At the r2SCAN level, Pb2ScPaO6 (C2/m) shows a formation energy relative to the convex hull of 66 meV atom⁻¹, a cohesive energy (E_coh) of 6.08 eV/atom, a D_calc of 8.76 g/cm³ and a heat of formation with spin-orbit effects included of -2.721 eV/atom.

At the r²SCAN+rVV10 level, Ti3SbTe3 (#176) shows a number of 5s electrons per tellurium atom in filled states of 1.8, a DOS-weighted average of E − EF over occupied Te 5s states of -11.57 eV, a number of 5p electrons per tellurium atom in filled states of 4.4 and a DOS-weighted average of E − EF over occupied Te 5p states of -3.16 eV.

According to r2SCAN, KTlZnBr4 (P21/m) has a r²SCAN bandgap excluding SOC of 4.28 eV.

According to r2SCAN, Ca2H3Cl (P-3m1) has a formation energy of -1.20 eV/atom.

According to r2SCAN, AuSn2Bi (#11) (remark: doubtful: it relaxed to a cell whose proportions differ from the given one's by over 8%) has a formation energy of 0.06 eV/atom.

At the HSE06 level, Ba3TiMo2O9 (#5) shows a highest Mo on-site moment magnitude within atom-centered spheres of 0.98 μ_B.

According to r2SCAN, Au2SnSb (#123) has a number of 5s electrons per antimony atom in filled states of 1.8, a DOS-weighted average of E − EF over occupied Sb 5s states of -9.25 eV, a number of 5p electrons per antimony atom in filled states of 3.4 and a DOS-weighted average of E − EF over occupied Sb 5p states of -3.45 eV.

According to r²SCAN+rVV10, P-6m2 LiPd(10-11) on R-3c CaCO3(10-14) has a shortest nearest-neighbour distance across the interface of 1.88 Å and an interface dipole Δ of 0.38 eV.

At the r²SCAN with HSE06 band edges level, an Er(Zr) center in NASICON-type RbZr2(PO4)3 (remark: further charges may be stable) shows an unpaired electron count excluding 4f shells at charge 0 of 1 and an unpaired electron count excluding 4f shells at charge -1 of 0.00.

According to r2SCAN, VB3 (#38) has a ħω_p (intraband, unscreened) of 4.09 eV, a minimum principal-axis bare plasma energy ħω_p,min of 3.26 eV, a quasi-static Q_LSPR (−ε1/ε2) at 633 nm of 0.05, a total solar absorptance of an opaque surface of 40 %, a luminous transmittance of a 10 nm thick film of 25 % and a hyperbolic bandwidth of 0.00 eV.

At the r2SCAN level, K3Zn2O4 (#15) shows a ħω_p of 0.95 eV, an rms Fermi velocity ⟨v_F²⟩^(1/2) of 0.97 ×10⁵ m/s, a product of electrical resistivity ρ and carrier mean free path λ of 58.7 ×10⁻¹⁶ Ω m², a lowest plasma frequency ωp of 0.68 eV, a maximum plasma frequency of 1.24 eV and a ρλ product along the best axis of 38.9 ×10⁻¹⁶ Ω m².

At the r2SCAN level, Y2AsO2 (#139) shows a lowest optical-branch frequency at the BZ center (negative for an imaginary mode) of 66.40 cm^-1.

According to r2SCAN, InNbF6 (#148) has a second-order elastic constant C15 of -2.8 GPa.

According to r2SCAN, Cu substituting for Au in Mg2YAu2 (I4/mmm) (1 in 10) has a D(E) averaged from about 0.4 eV below to about 0.4 eV above EF of 0.508 states/eV per atom.

At the r²SCAN+U level, NaFe2(HPO4)(PO4) (#2) shows a second-order elastic constant C11 of 84.7 GPa, a second-order elastic constant C12 of 31.9 GPa, a second-order elastic constant C13 of 25.5 GPa, a second-order elastic constant C22 of 62.7 GPa, a second-order elastic constant C23 of 28.5 GPa and a second-order elastic constant C33 of 52.8 GPa.

At the r2SCAN level, V2CrPt8 (#12) shows a formation energy of -0.45 eV/atom.